Computed values

With r2SCAN+rVV10, we obtain for the C(110) [Fd-3m]/NbFeSb(110) [F-43m] interface a shortest distance across of 2.10 Å.

With r2SCAN, we obtain for VCdNaO4 [Cmcm, No. 63] (at 300 kelvin) a lattice thermal conductivity of 2.4 W/(m K), an isotopically pure lattice thermal conductivity of 2.4 W/(m K), a lattice thermal conductivity in 100 nm grains of 2.0 W/(m K), a lattice thermal diffusivity of 0.99 mm²/s, an isochoric heat capacity of 2.42 MJ/(m³ K) and a heat capacity weighted anharmonic linewidth percent of frequency of 5.9.

Calculations on Ba2ZnSnTe5 [Cmc21] with r2SCAN+rVV10 yield an electrons per atom (filled shells, Sn 5p) of 2.2, an electrons per atom (filled shells, Te 5s) of 1.9, a band centre from the Fermi level (filled shells, Te 5s) of -10.63 eV, an electrons per atom (filled shells, Te 5p) of 4.8 and a band centre from the Fermi level (filled shells, Te 5p) of -2.00 eV.

Calculations on Al9Nb2Mo [Fmmm, No. 69] with PET-MAD-S 1.6 (machine-learned potential) yield a bulk modulus of 124 GPa.